{"formula": "HgCd2Se2S", "sg": "No. 36", "case": "lithium substitutional on cadmium", "xc": "HSE06", "(0/-) charge transition level above the VBM [eV]": 0.04, "(0/-) charge transition level below the CBM [eV]": 1.16}
{"formula": "RhGa5", "sg": "No. 140", "xc": "r²SCAN", "reflectivity at 450 nm [%]": 61, "reflectivity at 550 nm [%]": 59, "reflectivity at 633 nm [%]": 56, "reflectivity at 650 nm [%]": 55}
{"formula": "La2MgRh3Si4", "sg": "No. 115", "xc": "r²SCAN", "5d orbital population per La atom (occupied states)": 2.3, "occupied La 5d band centre relative to EF [eV]": -2.51, "4f orbital population per La atom (occupied states)": 0.2, "occupied La 4f band centre relative to EF [eV]": -1.81, "4d orbital population per Rh atom (occupied states)": 8.4, "occupied Rh 4d band centre relative to EF [eV]": -2.71}
{"formula": "C12H8Br2N4Ni", "sg": "No. 43", "xc": "r2SCAN+rVV10", "me* [mₑ]": 3.40}
{"formula": "AgSnCl3", "sg": "No. 1", "xc": "TASK", "me* [mₑ]": 1.13}
{"formula": "CuPN2", "sg": "No. 122", "xc": "HSE06", "calculated bandgap [eV]": 3.33}
{"formula": "SnGeS2Se2", "sg": "No. 8", "case": "+1% equibiaxial strain in (100)", "xc": "PET-MAD-S 1.6+D3(BJ) (machine-learned potential)", "volume [Å3/atom]": 23.0}
{"formula": "Rb2CaZnF6", "sg": "No. 225", "case": "in the Rb2CaCdF6 lattice", "xc": "PBEsol", "minimum optical phonon frequency ω_min at the Γ point (imaginary modes negative) [cm-1]": 56.71, "mean clamped-ion dielectric constant": 2.270, "n_avg (long-wavelength limit, mean over directions)": 1.507, "ne − no": 0.000}
{"formula": "SrMnFeAs2", "sg": "I-4m2", "xc": "r²SCAN", "E_f [eV per atom]": -0.75}
{"formula": "InF3(0001) (R-3c) covered by LaZn(111) (Pm-3m)", "xc": "r2SCAN+rVV10", "d_min (film–substrate) [Å]": 2.28, "interface dipole [eV]": -2.23}
{"formula": "MgIn2Se4", "sg": "No. 111", "xc": "r2SCAN+rVV10", "first-neighbor distance r(Mg–Se) [Å]": 2.57, "first-neighbor distance r(In–Se) [Å]": 2.60}
{"formula": "tetragonal YC2", "sg": "I4/mmm", "case": "-2% uniaxial strain along [110]", "xc": "HISS", "calculated bandgap [eV]": 0.00, "expt.": "unstrained YC2 (CaC2 type (C11a), body-centred tetragonal, I4/mmm): band gap = 0 eV (a metal, no gap)"}
{"formula": "K2Tl2MnCl6", "sg": "No. 12", "xc": "r2SCAN+U+rVV10 shifted to the HSE06 gap", "direct absorption onset at α = 1 μm⁻¹ [eV]": 4.47, "calculated absorption onset energy minus bandgap [eV]": 0.09, "direct absorption onset at α = 10 μm⁻¹ [eV]": 5.22, "absorption coefficient at 589 nm from direct transitions [per μm]": 0.00, "η_max of an ideal 0.5 μm thick solar cell (direct transitions only) [%]": 0.0}
{"formula": "cubic SrTiO3", "sg": "Pm-3m", "xc": "HSE06", "remark": "doubtful: two programs disagree under PBEsol", "R at 589 nm [%]": 14.43, "extinction coefficient κ (λ = 193 nm)": 1.533}
{"formula": "Ti2MoCu", "sg": "No. 123", "case": "in the Ti2MoAl lattice", "xc": "PBEsol", "near-Fermi-level density of states (DOS, window half-width ≈ 0.2 eV) [states/eV per atom]": 0.978, "avg. Fermi velocity vF [10⁵ m/s]": 3.186, "isotropically averaged Drude plasma energy [eV]": 4.476, "in-plane Drude plasma frequency [eV]": 4.464, "unscreened plasma frequency along c [eV]": 4.499, "directionally averaged resistivity–mean free path product [10⁻¹⁶ Ω m²]": 9.137}
{"formula": "NaBiGeCl6", "sg": "No. 102", "xc": "r2SCAN+rVV10", "E_above_hull [meV per atom]": 39, "cohesive energy per atom [eV per atom]": 3.04, "ρ [g cm⁻³]": 3.48, "energy of formation including the spin-orbit interaction [eV per atom]": -1.257}
{"formula": "FeIr5", "sg": "No. 10", "xc": "r²SCAN", "density of states at the Fermi energy including spin-orbit interaction [per eV per atom]": 0.76, "E_coh (SOC) [eV per atom]": 6.17}
{"formula": "CaYCuTe2Se", "sg": "No. 63", "case": "conduction electrons", "xc": "r2SCAN+SOC", "remark": "The undoped crystal's own electrons and holes change the coefficient by 10 μV/K or more up to 10¹⁸ per cm³ at 900 K, and the second set's often at heavier doping and lower temperature too. Those values hang on the gap, and on giving electrons and holes the same relaxation time. r2SCAN usually makes a gap too narrow. HSE06 gives these bands a gap of 1.01 eV", "Seebeck coefficient (1e+18 cm⁻³ doping, 600 K) [μV K⁻¹]": -526, "Seebeck coefficient (1e+19 cm⁻³ doping, 600 K) [μV K⁻¹]": -333, "Seebeck coefficient (1e+20 cm⁻³ doping, 600 K) [μV K⁻¹]": -151, "Seebeck coefficient (1e+21 cm⁻³ doping, 600 K) [μV K⁻¹]": -48}
{"formula": "V2FeCo3", "sg": "No. 5", "xc": "PBEsol+DMFT", "largest long-lived d-shell local moment in the paramagnetic state [μ_B]": 1.086, "largest equal-time local magnetic moment of any d shell [μ_B]": 2.031, "m*/m_band": 1.814}
{"formula": "RbK2GdTa2O8", "sg": "No. 164", "xc": "r²SCAN", "me* [mₑ]": 0.54}
{"formula": "CaCu2SeS", "sg": "C2/m", "xc": "HSE06", "largest normal-mode wavenumber at the simulation cell's Brillouin-zone center [cm-1]": 273.3, "formation energy referenced to the P-3m1 phases of CaCu2S2 and CaCu2Se2 [meV per atom]": 5.113}
{"formula": "Pd7Se2(001) (P21/c)/Bi2GeO5(100) (Cmc21)", "xc": "r2SCAN+rVV10 with HSE06 band edges", "remark": "this method failed a lab check: a barrier's change between two metals on one substrate", "φBn [eV]": 0.903, "φBp [eV]": 2.63}
{"formula": "Ca2BiTaO6", "sg": "No. 36", "xc": "r²SCAN", "E_above_hull [meV per atom]": 69, "cohesive energy per atom [eV per atom]": 5.90, "ρ [g cm⁻³]": 6.09, "energy of formation including the spin-orbit interaction [eV per atom]": -2.716}
{"formula": "FeZn2 (001)", "sg": "No. 63", "case": "film thickness 4.2 Å", "xc": "HISS", "remark": "doubtful", "near-Fermi-level density of states (DOS, window half-width ≈ 0.2 eV) [states/eV per atom]": 0.272}